DFT results

crystal; method; remark; result
PtGe2 contact on InP(001); r2SCAN with HSE06 band edges; "this method failed a lab check: a barrier's change between two contacts on one III–V crystal; this method failed a lab check: a barrier's change between two nitrides or other such compounds on Si or Ge"; "n-SBH 0.59 eV; p-SBH 0.75 eV"
K(100) contact on Bi2TeO5(100); r2SCAN+rVV10 with HSE06 band edges; this method failed a lab check: a barrier's change between two metals on one substrate; "n-SBH -0.21 eV; p-SBH 3.29 eV"
VP(10-10) contact on Ba2OTe(001); r2SCAN+rVV10 with HSE06 band edges; this method failed a lab check: a barrier's change between two metals on one substrate; "n-SBH 1.47 eV; p-SBH 0.947 eV"
amorphous SiO2 on Ge; r2SCAN with hybrid band edges; "a learned potential made the glass; this method failed its lab check"; "conduction-edge offset (SiO2 relative to Ge) 4.384 eV; valence-edge offset (barrier for holes) 4.828 eV"
Os(0001) deposited on Ta3N5(110); r2SCAN+rVV10 with HSE06 band edges; -; n-SBH 0.60 eV
Sb(0001) contact on tetragonal GeO2(100); r2SCAN+rVV10 with HSE06 band edges; this method failed a lab check: a barrier's change between two metals on one substrate; "n-SBH -0.10 eV; p-SBH 3.85 eV"
La3S4 contact on 3C-SiC(001); r2SCAN with HSE06 band edges; this method failed its lab check; "n-SBH 0.38 eV; p-SBH 1.84 eV"